[r2SCAN] GeMoZr (No. 64): resistivity ρ at 300 K = 57.1 μΩ cm
[r2SCAN] ZnInGaSe2S2 (C2): Zn 3d orbital occupancy per atom = 10, centre of gravity of the occupied Zn 3d states with respect to the top of the valence band = -6.16 eV, In 5s orbital occupancy per atom = 1.0, centre of gravity of the occupied In 5s states with respect to the top of the valence band = -5.92 eV, In 5p orbital occupancy per atom = 1.5, Ga 4s orbital occupancy per atom = 1.0